Simulation summary

HSE06 hybrid DFT gives Li4SnSiS6 (P1) (+3% uniaxial strain along [100]) a calculated band gap of 3.54 eV.